Simulation summary

- GePt2Si in P21/m: DFT-r2SCAN mean Pt Bader volume 19.5 Å³, mean Ge Bader volume 13.8 Å³, mean Si Bader volume 10.2 Å³
- Zn2Sn2Sb3P in C2, (100) surface, ending in half a plane of Sb over ZnSn: r2SCAN+rVV10 directionally averaged tensile surface stress 0.9 N/m
- BaPRuSn in P4/nmm: r2SCAN+rVV10 reflectance at a wavelength of 450 nm 42 %, reflectance at a wavelength of 550 nm 45 %, reflectance at a wavelength of 633 nm 53 %, reflectance at a wavelength of 650 nm 54 %
- Zr3Pd3Sb4 in I-43d: DFT-r2SCAN highest lattice vibrational frequency 234 cm^-1, mean vibrational frequency 135 cm^-1, T_D derived from the average phonon frequency 258 K, largest frequency gap in the phonon band structure 12 cm^-1, ZPVE 25.0 meV/atom, specific heat at constant volume at 298 K 0.222 J/(g K)
- Mg2SnO4 in Pbam, electrons: r2SCAN with spin–orbit coupling maximum S²σ/τ at 600 K 6.6 ×10¹⁰ W/(m K² s), maximum S²σ/τ at 900 K 12 ×10¹⁰ W/(m K² s)
- Cl6CoTc in P-31m, neutral point defect H_i, calculated in a cell of 24 atoms: rVV10 (remark: doubtful) total magnetic moment per cell 1 μB
- Ca6ZnGa in I4/mmm: DFT-r2SCAN ω_p 3.29 eV, Fermi-surface rms average of v_F 4.66 ×10⁵ m/s, ρ_0 × λ 23.0 ×10⁻¹⁶ Ω m², minimum unscreened plasma frequency 2.71 eV, plasma frequency along the direction where it is highest 4.22 eV, electrical resistivity times electron mean free path (ρ·λ) for transport along the best axis 14.8 ×10⁻¹⁶ Ω m²
- In3GaAsPSb2 in Cm, -1% biaxial strain in the (001) plane: PET-OMAD-S (machine-learned potential) lowest optical-branch frequency at the BZ center (negative for an imaginary mode) 33.39 cm^-1
- K2AgFeF6 in R-3: r2SCAN+U shifted to the HSE06 gap E_onset (direct absorption, α = 1/μm) 3.73 eV, calculated blueshift of the absorption onset from the bandgap 0.19 eV, E_onset (direct absorption, α = 10/μm) 3.92 eV, direct-transition absorption coefficient α(589 nm) 0.00 per μm, limiting efficiency of a 0.5-micrometre-thick solar cell based on the direct absorption spectrum 0.5 %
- WN2 (tungsten dinitride) in Fd-3m, (001)-plane biaxial strain: +1.2%: DFT (LDA) elastic strain energy 2.165 meV/atom, average in-plane normal stress (+ tensile, − compressive) 1.273 GPa
- CoLaSi in P4/nmm, at the lattice parameters of YCoSi: PBEsol+DMFT largest lasting magnetic moment of any d shell in the paramagnetic regime 0.254 μB, largest unscreened (instantaneous) d-shell local moment 1.391 μB, quasiparticle mass enhancement 1/Z 1.380
- TaTe8Ti3 in R-3m: r2SCAN+rVV10 bulk modulus B 31 GPa